Computed values

r²SCAN predicts that Pd8Si2Bi (space group C2/m) has a bulk modulus B_0 of 148 GPa.
r²SCAN predicts that orthorhombic Ag1 Ba2 O3 (space group Pbcm, no. 57) has a bulk modulus B_0 of 78 GPa.
r²SCAN gives monoclinic Rb₂Cu(SO₄)₂·6H₂O (space group P2₁/c, no. 14) a bulk modulus B_0 of 27 GPa.
r2SCAN+rVV10 gives LiGa(NH2)4 (space group P21/c) a bulk modulus B_0 of 19 GPa.